Simulation summary

* praseodymium calcium oxyborate (Ca$_4$PrO(BO$_3$)$_3$) in Cm: r2SCAN maximum clamped-ion Pockels coefficient 1.00 pm/V
* Au$_2$B$_2$SeS$_3$ in C2: r2SCAN maximum clamped-ion Pockels coefficient 2.40 pm/V